[LDA] NaF in Pm-3m: unit-cell volume (2 atoms) = 20.77 Å³
[HSE06] Ti2LiAs3 in P-4m2: cell volume V = 96.28 Å³, number of formula units Z = 1
[PBEsol] AlCr5 in C2/m: unit cell volume = 139.2 Å³, number of atoms in the cell = 12
[r²SCAN] Zn4Pd5Fe in P4/mmm: unit cell volume (Z = 1) = 139.3 Å³, volume per atom = 13.93 Å³
[MACE-MPA-0 (machine-learned potential)] A15 SnNb3: unit cell volume = 152.1 Å³, number of atoms in the cell = 8
[PBE] monoclinic TaBiBa2O6: unit cell volume = 324.9 Å³, number of formula units Z = 2, volume per atom = 16.25 Å³
[B3LYP] KNaCdO2 in C2/m: volume of the conventional unit cell = 355.0 Å³, number of formula units Z = 4
[PET-MAD-S 1.6+D3(BJ) (machine-learned potential)] Sn2SiGe3Se12 in P1: volume of the conventional unit cell = 497.8 Å³, number of atoms in the cell = 18
[MS1] Cs3F2Cl in P-3m1: conventional cell volume = 197.3 Å³, number of atoms in the cell = 6, volume per atom = 32.89 Å³
[r²SCAN] TbMg2Ni in Cmcm: unit cell volume (Z = 4) = 329.8 Å³
[r²SCAN] Zn2FeZr3 in P4/mmm: volume of the conventional unit cell (6 atoms) = 106.8 Å³
[PBE+D4] Zn2MgSSe2 in I-4m2: conventional cell volume (Z = 2) = 274.7 Å³
[PET-MAD-S 1.6 (machine-learned potential)] LuF3 in Pm-3m: volume of the unit cell (4 atoms) = 76.70 Å³
[rev-vdW-DF2] SnCdTl2Se4 in I-42m: volume of the unit cell (Z = 2) = 451.4 Å³
[PBE] AlGaAs2 in P3m1: unit cell volume = 94.64 Å³, number of formula units Z = 1
[MACE-MPA-0 (machine-learned potential)] BaCaIr2Ge6 in Amm2: unit cell volume (20 atoms) = 419.0 Å³, volume per atom = 20.95 Å³
[PET-OMat-S (machine-learned potential)] KLi2P in R-3m: cell volume V (hexagonal axes, 12 atoms) = 270.0 Å³, volume per atom = 22.50 Å³
[LDA] CdGeBi2 in I-42d: volume of the conventional unit cell (Z = 4) = 527.8 Å³, volume per atom = 32.99 Å³
[optB86b-vdW] AuBa2Si in R3m: volume of the conventional unit cell (hexagonal axes, Z = 3) = 449.6 Å³
[r²SCAN] Zn2Mg2Sc3 in C2/m: unit cell volume (14 atoms) = 285.2 Å³, volume per atom = 20.37 Å³
[PBEsol] TiSiO4 in P2: cell volume V (Z = 3) = 286.7 Å³, volume per atom = 15.93 Å³
[r2SCAN+rVV10] Cs4AsSe4 in P-1: unit-cell volume = 702.9 Å³, number of atoms in the cell = 18
[rev-vdW-DF2] NbSiSe in P4/nmm: unit cell volume = 110.1 Å³, number of atoms in the cell = 6, volume per atom = 18.34 Å³
[PET-OMAD-S (machine-learned potential)] Ru3Ta2Y in P4/mmm: unit cell volume (Z = 1) = 100.6 Å³, volume per atom = 16.77 Å³
[PBEsol] ZrSiSe in P4/nmm: volume of the conventional unit cell = 107.9 Å³, number of formula units Z = 2
[r2SCAN+rVV10] Al4In3LiCa2 in P-4m2: volume of the unit cell (10 atoms) = 229.3 Å³
[r²SCAN] Ni4GaAlSn2 in Pmmm: volume of the unit cell = 109.4 Å³, number of formula units Z = 1
[SevenNet-l3i5 (machine-learned potential)] Mg2Na2SiSe in Pmm2: volume of the unit cell (6 atoms) = 162.3 Å³, volume per atom = 27.05 Å³
[PBEsol] AlIrCu in Pmmm: unit-cell volume = 48.19 Å³, number of atoms in the cell = 3
[r²SCAN] AgBS3 in Pna21: cell volume (Z = 4) = 369.0 Å³
[LAK] CaBaPH in P63mc: cell volume V = 220.3 Å³, number of atoms in the cell = 8, volume per atom = 27.53 Å³
[PBEsol] AlInAg2S2TeSe in P1: conventional cell volume = 602.4 Å³, number of formula units Z = 3